Co1 Rh1 Ti6 [I4/mmm]
functional: DFT-r2SCAN
bare plasma frequency ωpl: 2.96 eV
Fermi velocity vF (rms): 2.31 ×10⁵ m/s
ρ0 × λ: 13.9 ×10⁻¹⁶ Ω m²
plasma frequency along the direction where it is lowest: 2.23 eV
Drude plasma energy (maximum over directions): 3.27 eV
ρ0λ along the best axis: 11.4 ×10⁻¹⁶ Ω m²

Cr1 Te4 V1 [C2/m]
functional: r2SCAN+rVV10
bare plasma frequency ωpl: 3.22 eV
Fermi velocity vF (rms): 5.04 ×10⁵ m/s
ρ0 × λ: 26.3 ×10⁻¹⁶ Ω m²
plasma frequency along the direction where it is lowest: 2.46 eV
Drude plasma energy (maximum over directions): 3.72 eV
ρ0λ along the best axis: 18.8 ×10⁻¹⁶ Ω m²

Pt5 Ta3 [P4/mmm]
functional: DFT-r2SCAN
bare plasma frequency ωpl: 3.27 eV
Fermi velocity vF (rms): 3.28 ×10⁵ m/s
ρ0 × λ: 17.1 ×10⁻¹⁶ Ω m²
plasma frequency along the direction where it is lowest: 2.63 eV
Drude plasma energy (maximum over directions): 3.54 eV
ρ0λ along the best axis: 15.3 ×10⁻¹⁶ Ω m²

Ga1 La1 Zn2 [Amm2]
functional: DFT-r2SCAN
bare plasma frequency ωpl: 2.57 eV
Fermi velocity vF (rms): 3.83 ×10⁵ m/s
ρ0 × λ: 33.1 ×10⁻¹⁶ Ω m²
plasma frequency along the direction where it is lowest: 2.45 eV
Drude plasma energy (maximum over directions): 2.69 eV
ρ0λ along the best axis: 30.3 ×10⁻¹⁶ Ω m²

Cr5NiIr6 [Immm]
functional: DFT-r2SCAN
bare plasma frequency ωpl: 3.18 eV
Fermi velocity vF (rms): 2.53 ×10⁵ m/s
ρ0 × λ: 13.8 ×10⁻¹⁶ Ω m²
plasma frequency along the direction where it is lowest: 2.64 eV
Drude plasma energy (maximum over directions): 3.81 eV
ρ0λ along the best axis: 9.93 ×10⁻¹⁶ Ω m²

SrCu4Al2 [I4/mcm]
functional: DFT-r2SCAN
bare plasma frequency ωpl: 5.02 eV
Fermi velocity vF (rms): 6.29 ×10⁵ m/s
ρ0 × λ: 13.0 ×10⁻¹⁶ Ω m²
plasma frequency along the direction where it is lowest: 4.48 eV
Drude plasma energy (maximum over directions): 5.96 eV
ρ0λ along the best axis: 8.91 ×10⁻¹⁶ Ω m²

In1 Ir1 Pd1 Zn1 [Pmmm]
functional: DFT-r2SCAN
bare plasma frequency ωpl: 5.18 eV
Fermi velocity vF (rms): 7.55 ×10⁵ m/s
ρ0 × λ: 15.5 ×10⁻¹⁶ Ω m²
plasma frequency along the direction where it is lowest: 4.46 eV
Drude plasma energy (maximum over directions): 6.32 eV
ρ0λ along the best axis: 9.99 ×10⁻¹⁶ Ω m²

O12 V1 W4 [Fmmm]
functional: r2SCAN+U
bare plasma frequency ωpl: 2.35 eV
Fermi velocity vF (rms): 6.14 ×10⁵ m/s
ρ0 × λ: 54.8 ×10⁻¹⁶ Ω m²
plasma frequency along the direction where it is lowest: 0.39 eV
Drude plasma energy (maximum over directions): 4.04 eV
ρ0λ along the best axis: 18.7 ×10⁻¹⁶ Ω m²

Ca2 Mg3 Y1 [P4/mmm]
functional: DFT-r2SCAN
bare plasma frequency ωpl: 4.11 eV
Fermi velocity vF (rms): 5.00 ×10⁵ m/s
ρ0 × λ: 15.3 ×10⁻¹⁶ Ω m²
plasma frequency along the direction where it is lowest: 4.01 eV
Drude plasma energy (maximum over directions): 4.16 eV
ρ0λ along the best axis: 15.2 ×10⁻¹⁶ Ω m²

Ga2 Ir2 Li2 Ta1 Ti1 [P-4m2]
functional: DFT-r2SCAN
bare plasma frequency ωpl: 3.05 eV
Fermi velocity vF (rms): 2.41 ×10⁵ m/s
ρ0 × λ: 13.8 ×10⁻¹⁶ Ω m²
plasma frequency along the direction where it is lowest: 3.00 eV
Drude plasma energy (maximum over directions): 3.07 eV
ρ0λ along the best axis: 13.7 ×10⁻¹⁶ Ω m²

LaScZn2Al2 [P-3m1]
functional: DFT-r2SCAN
bare plasma frequency ωpl: 3.79 eV
Fermi velocity vF (rms): 4.68 ×10⁵ m/s
ρ0 × λ: 17.2 ×10⁻¹⁶ Ω m²
plasma frequency along the direction where it is lowest: 2.31 eV
Drude plasma energy (maximum over directions): 4.35 eV
ρ0λ along the best axis: 13.7 ×10⁻¹⁶ Ω m²

Br6 Si1 Y4 [Pbam]
functional: r2SCAN+rVV10
bare plasma frequency ωpl: 1.85 eV
Fermi velocity vF (rms): 3.76 ×10⁵ m/s
ρ0 × λ: 56.9 ×10⁻¹⁶ Ω m²
plasma frequency along the direction where it is lowest: 0.42 eV
Drude plasma energy (maximum over directions): 3.15 eV
ρ0λ along the best axis: 20.0 ×10⁻¹⁶ Ω m²

Pd5 Sb1 Zr1 [P4/mmm]
functional: DFT-r2SCAN
bare plasma frequency ωpl: 2.46 eV
Fermi velocity vF (rms): 3.74 ×10⁵ m/s
ρ0 × λ: 33.5 ×10⁻¹⁶ Ω m²
plasma frequency along the direction where it is lowest: 2.06 eV
Drude plasma energy (maximum over directions): 2.63 eV
ρ0λ along the best axis: 27.2 ×10⁻¹⁶ Ω m²

Ba2 Mg1 Pd4 Sn3 [P-4m2]
functional: DFT-r2SCAN
bare plasma frequency ωpl: 3.80 eV
Fermi velocity vF (rms): 4.75 ×10⁵ m/s
ρ0 × λ: 17.4 ×10⁻¹⁶ Ω m²
plasma frequency along the direction where it is lowest: 2.94 eV
Drude plasma energy (maximum over directions): 4.16 eV
ρ0λ along the best axis: 14.4 ×10⁻¹⁶ Ω m²

Al1 Ir4 Sc5 [P4/mmm]
functional: DFT-r2SCAN
bare plasma frequency ωpl: 3.35 eV
Fermi velocity vF (rms): 4.71 ×10⁵ m/s
ρ0 × λ: 23.2 ×10⁻¹⁶ Ω m²
plasma frequency along the direction where it is lowest: 3.17 eV
Drude plasma energy (maximum over directions): 3.44 eV
ρ0λ along the best axis: 19.9 ×10⁻¹⁶ Ω m²

Sb1 Sn1 Ti1 [Fddd]
functional: DFT-r2SCAN
bare plasma frequency ωpl: 3.26 eV
Fermi velocity vF (rms): 4.21 ×10⁵ m/s
ρ0 × λ: 21.6 ×10⁻¹⁶ Ω m²
plasma frequency along the direction where it is lowest: 2.77 eV
Drude plasma energy (maximum over directions): 3.48 eV
ρ0λ along the best axis: 18.5 ×10⁻¹⁶ Ω m²